compound  theory  remark  result
Mo<sub>x</sub>W<sub>1−x</sub>Te<sub>2</sub> (x = 0.75)/PtSe<sub>2</sub> bilayer  r2SCAN+rVV10 with HSE06 band edges  this method failed a lab check: barrier for holes  VBO (PtSe<sub>2</sub> − Mo<sub>0.75</sub>W<sub>0.25</sub>Te<sub>2</sub>) -0.703 eV
MgI<sub>2</sub>/PdSe<sub>2</sub> bilayer  r2SCAN+rVV10 with HSE06 band edges  this method failed a lab check: barrier for holes  VBO (PdSe<sub>2</sub> − MgI<sub>2</sub>) 0.834 eV
HfSSe/MoSeTe bilayer  r2SCAN+rVV10 with HSE06 band edges  unreliable, as it has next to no gap; this method failed a lab check: barrier for holes  VBO (MoSeTe − HfSSe) 1.103 eV
MoTeSe/WSSe bilayer  r2SCAN+rVV10 with HSE06 band edges  this method failed a lab check: barrier for holes  VBO (WSSe − MoTeSe) 0.516 eV
PtTeS/SnS<sub>2</sub> bilayer  r2SCAN+rVV10 with HSE06 band edges  this method failed a lab check: barrier for holes  VBO (SnS<sub>2</sub> − PtTeS) -0.926 eV
ZrS2 on phosphorene  r2SCAN+rVV10 with HSE06 band edges  unreliable, as it has next to no gap; this method failed a lab check: barrier for holes  VBO (phosphorene − ZrS<sub>2</sub>) 1.49 eV
MgBr2 on SnSe  r2SCAN+rVV10 with HSE06 band edges  this method failed a lab check: barrier for holes  VBO (SnSe − MgBr<sub>2</sub>) 3.42 eV
PdSe<sub>2</sub>/InSe bilayer  r2SCAN+rVV10 with HSE06 band edges  this method failed a lab check: barrier for holes  VBO (InSe − PdSe<sub>2</sub>) -0.521 eV
InSe/WSi<sub>2</sub>N<sub>4</sub> bilayer  r2SCAN+rVV10 with HSE06 band edges  this method failed a lab check: barrier for holes  VBO (WSi<sub>2</sub>N<sub>4</sub> − InSe) 0.749 eV
MoTe<sub>2</sub>/MoSSe bilayer  r2SCAN+rVV10 with HSE06 band edges  this method failed a lab check: barrier for holes  VBO (MoSSe − MoTe<sub>2</sub>) -0.506 eV
LaOBr on In2Se3-down  r2SCAN+rVV10 with HSE06 band edges  this method failed a lab check: barrier for holes  VBO (In<sub>2</sub>Se<sub>3</sub>-down − LaOBr) 2.42 eV
In2Se3-oct/WSSe bilayer  r2SCAN+rVV10 with HSE06 band edges  unreliable, as it has next to no gap; this method failed a lab check: barrier for holes  VBO (WSSe − In<sub>2</sub>Se<sub>3</sub>-oct) 1.36 eV